Calculated properties

DFT (r2SCAN) gives BaLa$_{4}$Cu$_{5}$O$_{15}$ (P4/m) a volume of the unit cell of 287.2 Å³ and a number of atoms in the cell of 25.
DFT (r2SCAN) predicts that LaTe$_{2}$ (C2/m) has a unit cell volume of 437.5 Å³, a number of formula units Z of 4 and a volume per atom of 36.46 Å³.
r2SCAN+rVV10 predicts that monoclinic LiS6Sb2U (P21/c) has a cell volume of 481.0 Å³ and a number of atoms in the cell of 20.
DFT-PBEsol gives Y3PdAg2 (P4/mmm) a unit cell volume of 133.4 Å³, a number of formula units Z of 1 and a volume per atom of 22.23 Å³.